DFT results

- HgPbS (mercury lead sulfide) (Pmn21): PET-OMAD-S (machine-learned potential) unit cell volume (Z = 2) 170.0 Å³
- intermetallic CrFeZnAl (P4mm): PBE volume of the conventional unit cell (4 atoms) 53.51 Å³
- Ge2SeTe (P4/mmm): AM05 unit cell volume 95.26 Å³, number of formula units Z 1, volume per atom 23.82 Å³
- beta-tin nitride (P63/m): PBEsol unit-cell volume 230.7 Å³, number of formula units Z 2